First-principles data

We ran r2SCAN meta-GGA on MgHg4Se2Te3 [I-4m2] and found that its volume is 32 Å³/atom. When spinel MnSc2S4 is calculated with r2SCAN meta-GGA, the modulus of elasticity in shear is 29.6 GPa, the tensile modulus is 78.6 GPa, the Poisson's ratio ν is 0.33, the calculated density is 3.04 g/cc, the B is 76.4 GPa and the universal anisotropy index A^U is 0.47. In experiments on it, the density is 3.03 g/cm³ (spinel, X-ray density, X-ray diffraction). We ran r2SCAN+rVV10 on I4/mmm Y2BiO2(103) on Fm-3m PtIn2(111) and found that its interfacial work of separation is 1.05 J m-2, its minimum interfacial distance is 2.22 angstrom and its ΔΦ (Y2BiO2 relative to PtIn2) is -0.641 eV. When the (1-10) surface of SrCa3La2Sb2O12 [P1] is calculated with r2SCAN+rVV10 (remark: from the mean of two faces 0.4 eV apart; a learned potential puts a cut that couldn't be used 0.18 J/m² lower), the CBM depth below vacuum (semi-local functional) is 0.63 eV and the surface semi-local DFT ionization potential (IP) is 5.30 eV. We ran r2SCAN meta-GGA on Ta3Mo [Immm] and found that its width of the hyperbolic frequency range is 0.00 eV and its average interband ε₂ between 800 and 2500 nm is 37. We ran r2SCAN+U on the (11-20) 12R-Cs2NaCrF6 surface (outermost layer 2 F, subsurface Cs2NaCrF2, from the bulk band edges) and found that its surface EA is 2.3 eV. We ran r2SCAN meta-GGA on ordered Mg0.5Cd0.5S [P3m1] and found that its maximum longitudinal piezoelectric stress coefficient is 0.49 C/m2, its longitudinal piezoelectric d constant maximised over direction is 9.7 pC/N, its highest piezoelectric d constant for shear deformation is 14.4 pC/N, its magnitude of the hydrostatic piezoelectric strain constant is 0.0 pC/N, its maximum g_33 over all directions is 129 mV m/N and its largest squared thickness coupling factor is 3.6 %. When Ca4LaPd2 [P21/m] is calculated with r2SCAN meta-GGA, the volume is 30 Å³/atom. When the (0001) surface of NpPd3 [P63/mmc] (7.1 Å film) is calculated with DFT-LDA, the computed bandgap is 0.0 eV. We ran r2SCAN+rVV10 with HSE06 band edges on a N-on-Se substitution (NSe) in ordered Mg0.4Cd0.6Se [I-4m2] (crystallographic site 4f, (x, y, z) = (0, 0.5, 0.65)) (remark: further charges may be stable) and found that its number of unpaired electrons in the 0 charge state is 1 and its number of unpaired electrons in the -1 charge state is 0.00. We ran HSE06 hybrid DFT on ordered Ta0.5Nb0.5Ru3 [P4/mmm] and found that its enthalpy of formation is -0.2 eV/atom. We ran r2SCAN with spin–orbit coupling on K2MgPb [Cmcm] and found that its spin-splitting energy ΔE (VB) is 0.00 meV, its valence-band spin-splitting coefficient α is 0.00 eV Å, its conduction band spin-splitting energy is 0.00 meV and its SOC-induced spin-splitting parameter α (conduction band) is 0.00 eV Å. When AmSb [Fm-3m] is calculated with r2SCAN+rVV10, the PDOS(E_F) of americium 6d orbitals per eV per atom of Am is 0.42, the PDOS(E_F) of americium 5f orbitals per eV per atom of Am is 1.32, the PDOS(E_F) of antimony 5s orbitals per eV per atom of Sb is 0.017 and the PDOS(E_F) of antimony 5p orbitals per eV per atom of Sb is 0.57. When a vacancy on the La sublattice (VLa) in LaGeBO5 stillwellite [P31] is calculated with r2SCAN with HSE06 band edges (remark: further charges may be stable), the charge-state transition level (+/-) referenced to the VBM is 1.40 eV, the charge-state transition level (+/-) under the CBM is 4.69 eV, the charge-state transition level (2-/3-) referenced to the VBM is 2.11 eV and the charge-state transition level (2-/3-) under the CBM is 3.98 eV. When AuSc6O12 [R-3] is calculated with r2SCAN meta-GGA, the enthalpy of formation is -3.0 eV/atom. When interstitial Sr in Sr3B2S6 [C2/c] is calculated with HSE06 hybrid DFT (remark: further charges may be stable), the charge-state transition level (2+/+) referenced to the VBM is 2.14 eV, the charge-state transition level (2+/+) under the CBM is 1.16 eV, the charge-state transition level (+/0) referenced to the VBM is 2.68 eV and the charge-state transition level (+/0) under the CBM is 0.62 eV. We ran r2SCAN+rVV10 on C2H4AgN5O5 [Cc] and found that its m_h* along [101] is 23 m0, its valence-band hole effective mass at an angle of 27° to c is 26 m0 and its effective hole mass parallel to b is 49 m0. We ran r2SCAN+rVV10 on glassy In–Si–Te (12 at.% In, 20 at.% Si and 68 at.% Te) (remark: a learned potential made the glass) and found that its mass density (ρ) is 4.96 g/cc. When an Al-on-Zr substitution (AlZr) in Pb4ZrTi3O12 [I4mm] (Δμ at the growth limit of lowest defect ΔH_f) is calculated with r2SCAN with HSE06 band edges (remark: further charges may be stable), the formation energy in the +1 charge state with the Fermi level at the valence band maximum is 1.57 eV, the formation energy in the 0 charge state with the Fermi level at the valence band maximum is 1.38 eV and the formation energy in the -1 charge state with the Fermi level at the valence band maximum is 1.49 eV. We ran r2SCAN+rVV10 shifted to the HSE06 gap on Ba2LaGaS5 [Cmc21] and found that its computed excess of the optical onset over the energy gap is 0.20 eV, its E_onset (direct absorption, α = 10/μm) is 4.13 eV, its direct-transition absorption coefficient α(589 nm) is 0.00 per μm and its photovoltaic efficiency limit of a 0.5 μm film from direct optical transitions is 9.8 %. When Sr4AsPBr2 [P2/m] (300 K) is calculated with r2SCAN+rVV10, the cubic-to-harmonic force ratio in percent at classical thermal displacements is 19, the percent of heat-carrying phonon scattering due to four-phonon processes is 19 and the percentage contribution of tunneling to thermal conductivity is 6. When glassy silicon lanthanum zirconium oxide (La/(Si+La+Zr) = 0.39, Zr/(Si+La+Zr) = 0.11) is calculated with r2SCAN+rVV10 (remark: a learned potential made the glass), the average Z*(La) is 4.07 e, the average Z*(O) is -2.07 e, the average Z*(Si) is 3.24 e and the average Z*(Zr) is 4.73 e. We ran r2SCAN+rVV10 with HSE06 band edges on Cd vacancy in CsCdBr3 [P63/mmc] (remark: further charges may be stable) and found that its spectral width of the emission at T = 300 K (e⁻ capture, initial q = -1) is 0.66 eV. When AlBr2Cl [Amm2] is calculated with r2SCAN+rVV10, the E(VB) − E(VB−1) is 0.56 eV. We ran HSE06+D3(BJ) on NbBTe [R-3m] and found that its volume is 16 Å³/atom. When CaRhIr2Al4 [R-3m] is calculated with r2SCAN meta-GGA, the volume is 17 Å³/atom. When NaGe2O2(AsO4) [C2/c] is calculated with r2SCAN meta-GGA, the distance to the convex hull is 51 meV/atom, the energy of cohesion is 4.57 eV/atom and the calculated density is 4.41 g/cc. We ran r2SCAN meta-GGA on ordered AcMg0.75Cd0.25 [P4/mmm] and found that its unscreened Drude ħω_p is 3.29 eV, its minimum unscreened plasma energy over polarizations is 3.13 eV, its lowest plasmon energy ħω_pl is 9.96 eV, its −ε_1/ε_2 at 633 nm is 0.33, its solar absorptivity of the opaque material is 38 % and its T_lum (film thickness 10 nm) is 21 %. When Al4NAs2Sb [I-4] (keeping the Ga4NAs2Sb lattice) is calculated with DFT-LDA, the minimum optical phonon frequency ω_min at the Γ point (imaginary modes negative) is 103.0 cm-1. We ran r2SCAN meta-GGA on Ti2Nb2Ge3 [R-3m] and found that its calculated density is 6.564 g/cc, its avg. NN distance r_NN is 2.585 angstrom, its a is 3.953 angstrom, its lattice parameter c is 28.01 angstrom and its mean Ge-site bond distance (CN = 6) is 2.612 angstrom. We ran r2SCAN with HSE06 band edges on a substitutional C dopant (CB) in alpha-B [R-3m] (Wyck. 18h, x/a = 0.12, y/b = 0.88, z/c = 0.39) (remark: further charges may be stable) and found that its charge-state transition level (+/0) referenced to the VBM is 1.77 eV and its charge-state transition level (+/0) under the CBM is 0.33 eV. Experimentally, B (beta-rhombohedral, R-3m) has a defect level below the conduction band of 0.32 eV (single crystal, for C, donor). When Ba4SnGeBi4 [Cm] (+1.2% biaxial strain in the (010) plane) is calculated with PET-OMat-S (machine-learned potential), the ΔE vs. the undeformed cell is 1.565 meV/atom and the direction-averaged in-plane stress σ_ip (positive for tension) is 0.518 GPa.